DFT results

film of HfPd3 on AlGaN2(000-1) / r2SCAN with HSE06 band edges (remark: this method failed its lab check) / φBn: 1.64 eV / φBp: 2.54 eV